Computed values

r2SCAN+rVV10 run on C9H18F3O3STe2 (space group P-1) finished: Vzz at the S nucleus = 2.61 ×10²¹ V/m², asymmetry parameter of the electric field gradient at S = 0.09, size of the S NMR quadrupolar coupling CQ = 4.38 MHz, highest ν_NQR(S) = 2.19 MHz
r2SCAN+rVV10 run on C10H8Br2CdI2N2 (space group P21/c) finished: Vzz at the N nucleus = -7.01 ×10²¹ V/m², asymmetry parameter of the electric field gradient at N = 0.23, size of the N NMR quadrupolar coupling CQ = 3.46 MHz, highest ν_NQR(N) = 2.80 MHz, Vzz at the Cd nucleus = 4.41 ×10²¹ V/m², asymmetry parameter of the electric field gradient at Cd = 0.98
r2SCAN run on KRb5F7 (space group Cmcm) finished: Vzz at the K nucleus = 4.08 ×10²¹ V/m², asymmetry parameter of the electric field gradient at K = 0.95, size of the K NMR quadrupolar coupling CQ = 5.95 MHz, highest ν_NQR(K) = 3.40 MHz
r2SCAN run on potassium hexafluorobromate(V) (space group R-3m) finished: Vzz at the K nucleus = 0.47 ×10²¹ V/m², asymmetry parameter of the electric field gradient at K = 0.00, size of the K NMR quadrupolar coupling CQ = 0.691 MHz, highest ν_NQR(K) = 0.345 MHz, Vzz at the Br nucleus = 1.44 ×10²¹ V/m², asymmetry parameter of the electric field gradient at Br = 0.00
r2SCAN run on GaPdF5 (space group Immm) finished: Vzz at the Ga nucleus = -3.51 ×10²¹ V/m², asymmetry parameter of the electric field gradient at Ga = 0.36, size of the Ga NMR quadrupolar coupling CQ = 14.5 MHz, highest ν_NQR(Ga) = 7.40 MHz
r2SCAN+U run on Bi2CoPtO8 (space group Cmmm) finished: Vzz at the Bi nucleus = 21.3 ×10²¹ V/m², asymmetry parameter of the electric field gradient at Bi = 0.85, size of the Bi NMR quadrupolar coupling CQ = 217 MHz, highest ν_NQR(Bi) = 34.0 MHz, Vzz at the Co nucleus = -10.4 ×10²¹ V/m², asymmetry parameter of the electric field gradient at Co = 0.49
r2SCAN run on InPd2SrGe (space group P4/nmm) finished: Vzz at the Sr nucleus = 1.95 ×10²¹ V/m², asymmetry parameter of the electric field gradient at Sr = 0.00, size of the Sr NMR quadrupolar coupling CQ = 14.4 MHz, highest ν_NQR(Sr) = 2.40 MHz, Vzz at the In nucleus = -5.82 ×10²¹ V/m², asymmetry parameter of the electric field gradient at In = 0.00
r2SCAN run on Sr2Ni4AlGe3 (space group P-4m2) finished: Vzz at the Sr nucleus = 1.64 ×10²¹ V/m², asymmetry parameter of the electric field gradient at Sr = 0.60, size of the Sr NMR quadrupolar coupling CQ = 12.1 MHz, highest ν_NQR(Sr) = 1.96 MHz, Vzz at the Al nucleus = -1.38 ×10²¹ V/m², asymmetry parameter of the electric field gradient at Al = 0.00
r2SCAN run on sodium iodate (space group Pnma) finished: Vzz at the Na nucleus = 0.65 ×10²¹ V/m², asymmetry parameter of the electric field gradient at Na = 0.45, size of the Na NMR quadrupolar coupling CQ = 1.63 MHz, highest ν_NQR(Na) = 0.842 MHz, Vzz at the I nucleus = -54.0 ×10²¹ V/m², asymmetry parameter of the electric field gradient at I = 0.07
r2SCAN run on LiBrO4·H2O (space group C2/c) finished: Vzz at the Br nucleus = -1.39 ×10²¹ V/m², asymmetry parameter of the electric field gradient at Br = 0.23, size of the Br NMR quadrupolar coupling CQ = 10.3 MHz, highest ν_NQR(Br) = 5.21 MHz
r2SCAN+U run on SnNi2BiO6 (space group R3) finished: Vzz at the Bi nucleus = 13.3 ×10²¹ V/m², asymmetry parameter of the electric field gradient at Bi = 0.00, size of the Bi NMR quadrupolar coupling CQ = 136 MHz, highest ν_NQR(Bi) = 22.7 MHz, Vzz at the Sn nucleus = 4.41 ×10²¹ V/m², asymmetry parameter of the electric field gradient at Sn = 0.00
r2SCAN run on GaPt2YGe (space group P4/nmm) finished: Vzz at the Ge nucleus = -3.12 ×10²¹ V/m², asymmetry parameter of the electric field gradient at Ge = 0.00, size of the Ge NMR quadrupolar coupling CQ = 14.8 MHz, highest ν_NQR(Ge) = 2.46 MHz